Simulation summary

Task: estimate the DFT (PBEsol) result for SiRuGe (P4/nmm, No. 129).
Answer: bulk modulus K 165 GPa

Task: estimate the DFT (PBE) result for a La₃Ac(111) slab (Pm3̄m, No. 221).
Answer: WF 3.13 eV

Task: estimate the r2SCAN+rVV10 result for Cs2ReI6 (Fm-3m).
Answer: net magnetization 0.00 Bohr magnetons per atom

Q: What does SevenNet-0+D3(BJ) (machine-learned potential) give for ordered AsSbSe₀.₅Te₂.₅ (R3m, No. 160)?
A: The lowest q = 0 optical phonon frequency ν_opt (minus sign if imaginary) is 14.47 cm⁻¹.

Task: estimate the DFT (PBE) result for Rb₂CuVS₄ (Fddd, No. 70).
Answer: formation enthalpy -1.05 eV/atom

Q: What does DFT (PBE) give for Rb₂CuMnO₄ (I4̄, No. 82)?
A: The mass per unit volume is 4.37 g/cm^3 and the cohesive energy is 4.09 eV/atom.

Q: What does hybrid DFT (HSE06) give for Fe₂GaMoO₆ (R3, No. 146)?
A: The largest atom-resolved magnetic moment is 3.94 Bohr magnetons, the magnetization is 0.79 T and the E(lowest non-FM order) − E(FM) is 62 meV per magnetic atom.

Q: What does a learned potential, which relaxed it where DFT didn't give for Ti₃SnC₂ (P3̄m1, No. 164)?
A: The volume of the structure optimised with an ML potential alone is 13.18 Å3/atom, the formation energy from geometry optimization with a machine learning interatomic potential alone is -0.821 eV/atom and the energy above the convex hull after relaxation with a machine-learned potential alone is 31 meV/atom.

Task: estimate the DFT (r2SCAN) result for GaSn₈Ge (I4̄, No. 82).
Answer: mass per unit volume 7.05 g/cm^3, energy above the convex hull of competing phases 164 meV/atom, cohesive energy 3.12 eV/atom and density of states at the Fermi level 0.43 per eV per atom

Q: What does DFT (r2SCAN) give for KNb₂O₅ (Cmmm, No. 65)?
A: The net magnetization is 0.00 Bohr magnetons per atom.

Q: What does DFT (r2SCAN) give for Ni6IrCu (I41/amd)?
A: The mass per unit volume is 11.28 g/cm^3, the energy above the convex hull of competing phases is 28 meV/atom, the cohesive energy is 4.84 eV/atom and the density of states at the Fermi level is 1.15 per eV per atom.

Q: What does r2SCAN+D3(BJ) give for CsCl-type caesium bromide (Pm3̄m, No. 221) (at 2 GPa)?
A: The effective mass of electrons is 0.50 mₑ.

Task: estimate the PET-OMAD-S (machine-learned potential) result for Li2PdAl (F-43m) (remark: without LO-TO splitting).
Answer: highest Γ-point phonon frequency 432 cm⁻¹

Q: What does r2SCAN+U give for LiV₂O₄ (P4₁, No. 76)?
A: The largest atom-resolved magnetic moment is 1.38 Bohr magnetons, the magnetization is 0.50 T and the E(lowest non-FM order) − E(FM) is 8 meV per magnetic atom.

Q: What does LAK give for ScCo₂Si₂ (I4/mmm, No. 139)?
A: The density of states within about 0.2 eV of the Fermi energy is 0.362 states/eV per atom.

Task: estimate the r2SCANh result for Ra₂AcSbO₆ (R3̄, No. 148).
Answer: theoretical Eg (direct) 5.22 eV, mass per unit volume 8.66 g/cm^3 and energy above the convex hull of competing phases -69 meV/atom

Q: What does WC give for CaMg2Sb2 (P-3m1) (+0.5% biaxial strain in the (0001) plane)?
A: The theoretical smallest valence-to-conduction band gap at the same k-point is 1.281 eV.

Task: estimate the DFT (r2SCAN) result for Y₂Os₃Be (R3̄m, No. 166).
Answer: energy width of the hyperbolic regime 0.00 eV, chroma 5, L* 82, color coordinate a* 3, CIELAB b* 4 and lowest plasma energy ħω_p over all polarisations 3.54 eV

Task: estimate the r2SCAN, of the electrons alone, at long wavelengths result for SnS (I41/amd).
Answer: double refraction 0.879 and optical refractive index 4.080
Experimentally, SnS (orthorhombic) has a refractive index of 3.6 (single crystal, infrared, extrapolated to zero wavelength, excluding lattice and free-carrier parts, infrared reflection).

Task: estimate the DFT (PBEsol) result for ordered Mg₀.₅Zn₀.₅Se (P3m1, No. 156).
Answer: lowest q = 0 optical phonon frequency ν_opt (minus sign if imaginary) 50.11 cm⁻¹, mean electronic dielectric constant ε∞ 6.013 and n∞ (orientational average) 2.452

Q: What does r2SCAN+rVV10 give for LiScSe₂ (Pm, No. 6)?
A: The formation enthalpy is -1.80 eV/atom.

Q: What does r2SCAN+U give for Cs₂KMnO₄ (P2₁/m, No. 11)?
A: The V/N is 21.3 Å3/atom.

Task: estimate the r2SCAN, from the optical spectrum result for BaPd₂Sb₂ (I4/mmm, No. 139).
Answer: Drude plasma frequency 4.87 eV

Q: What does HSE06@PBE give for ZnSnO₂ (P4mm, No. 99)?
A: The theoretical bandgap is 2.23 eV.